Simulation summary

DFT-r2SCAN predicts that the (001) surface of C54 TiGe2 [Fddd] (remark: on (001), with the saddle 0.28 eV below the gas) has a dissociative adsorption barrier of gas-phase H<sub>2</sub>O (r2SCAN) of 0.00 eV.